Task: estimate the DFT (r2SCAN) result for Ga1 Hg1 O5 Pa1 in C2/c, no. 15.
Answer: distance to the next valence band 0.13 eV

Q: What does DFT (r2SCAN) give for F6 Ho1 Na1 Rb2 in I4/m, no. 87?
A: The distance to the next valence band is 0.00 eV.

Task: estimate the r²SCAN+rVV10 result for Ca2 Sn1 Te3 in Immm, no. 71.
Answer: distance to the next valence band 1.04 eV

Q: What does r²SCAN+rVV10 give for Cl2 Ge1 Nd2 in P-3m1, no. 164?
A: The distance to the next valence band is 0.00 eV.

Task: estimate the r²SCAN+rVV10 result for Ag2 Cs2 S1 Se1 in P21/m, no. 11.
Answer: distance to the next valence band 0.04 eV

Task: estimate the DFT (r2SCAN) result for SiO2 in Ama2.
Answer: distance to the next valence band 0.01 eV

Q: What does r²SCAN+rVV10 give for C10H10BrO5P in P-1, no. 2?
A: The distance to the next valence band is 0.23 eV.

Q: What does DFT (r2SCAN) give for tetragonal BaTiO3 in P4mm?
A: The distance to the next valence band is 0.25 eV.

Task: estimate the r²SCAN+rVV10 result for Li1 Nd2 Rb1 Se4 in Cmcm, no. 63.
Answer: distance to the next valence band 0.00 eV

Q: What does r²SCAN+rVV10 give for Pb1 Sn1 Te2 in R3m, no. 160?
A: The distance to the next valence band is 0.90 eV.

Q: What does DFT (r2SCAN) give for O6 Rb1 Ta1 Te1 in P-31c, no. 163?
A: The distance to the next valence band is 0.00 eV.

Task: estimate the r²SCAN+rVV10 result for C8H7N3OS in P21/c, no. 14.
Answer: distance to the next valence band 0.00 eV

Q: What does DFT (r2SCAN) give for F5 Li1 Te1 in Cc, no. 9?
A: The distance to the next valence band is 0.04 eV.

Q: What does r²SCAN+rVV10 give for Cl8 La2 Pb1 in C2/m, no. 12?
A: The distance to the next valence band is 0.38 eV.

Task: estimate the r²SCAN+rVV10 result for Ag2 Cl6 Hg1 Na2 in C2/m, no. 12.
Answer: distance to the next valence band 0.00 eV

Q: What does DFT (r2SCAN) give for Mg1 Rh1 Sc1 Sn1 in F-43m, no. 216?
A: The distance to the next valence band is 0.39 eV.